{"formula": "LaBeAs2", "sg": "P4/nmm, tetragonal", "xc": "r2SCAN", "magnetic moment [μB per atom]": 0.00}
{"formula": "Co4Ag3", "sg": "R-3m, rhombohedral", "xc": "r2SCAN", "magnetic moment [μB per atom]": 1.06}